DFT results

hexagonal PtSb(10-11)/orthorhombic AuSn4(010) interface by r2SCAN+rVV10 → work of separation 1.59 J/m², shortest distance across the interface 2.66 angstrom, contact potential across the interface 0.636 eV
Co(0001)/MoB2(10−14) (rhombohedral MoB2 type) by r2SCAN+rVV10 (remark: this method failed its lab check) → work of separation 3.93 J/m², work of adhesion (capped at twice the metal surface energy) 3.93 J/m², wetting angle 57 °
Fm-3m TiC(100) on I-42m Cu2ZnSiTe4(001) by r2SCAN+rVV10 (remark: this method failed a lab check: work of separation) → work of separation 1.02 J/m²
CaF2-type NiSi2(110)/cubic MgS(100) interface by r2SCAN+rVV10 (remark: this method failed a lab check: work of separation) → work of separation 0.56 J/m²